Calculated properties

trisodium phosphate (Na3PO4) in Pmn2_1 was studied in DFT (r2SCAN), where its largest coupling of a longitudinal thickness vibration equals 9.9 %, its largest longitudinal piezoelectric strain coefficient equals 12.8 pC/N, its largest longitudinal piezoelectric stress coefficient equals 0.63 C/m², its largest transverse coefficient e31,f of a clamped film equals 0.62 C/m², its largest longitudinal piezoelectric voltage coefficient equals 238.0 mV m/N and its largest harvesting figure e31,f²/ε equals 8.4 GPa.

Sr2FeSb4 in C2 was studied in DFT (r2SCAN), where its volume equals 30.5 Å³/atom.